Computed values

Crystal  Symmetry  Method  Result
TiZr₃Se₈  R3̄m  rVV10  conventional cell volume (hexagonal axes) 931.9 Å³; number of formula units Z 3
GaNbTa  Fmm2  DFT-r2SCAN  conventional cell volume (Z = 4) 204.7 Å³
w-AlN  -  MACE-MPA-0+D3(BJ) (machine-learned potential)  conventional cell volume 41.68 Å³; number of formula units Z 2
Li₂TeF₆  P312  WC  conventional cell volume (9 atoms) 111.3 Å³; volume per atom 12.37 Å³